Computed values

Crystal & Symmetry & Method & Result \\
\hline
Ba3 C2 N4 & Immm & r²SCAN & n(Ba 5p) per atom summed over filled states 5.9; occupied Ba 5p band center relative to the Fermi level -14.72 eV; n(C 2p) per atom summed over filled states 2.0; occupied C 2p band center relative to the Fermi level -7.86 eV; n(N 2p) per atom summed over filled states 4.0; occupied N 2p band center relative to the Fermi level -6.13 eV \\
wurtz-stannite Cu2MnSiSe4 & - & r2SCAN and HSE06 & position of the strongest infrared absorption band 385 cm-1; infrared intensity IIR of the strongest IR-active phonon 346 km/mol; total intensity of the IR-active modes 1422 km/mol; highest polar longitudinal optical phonon frequency 425 cm-1 \\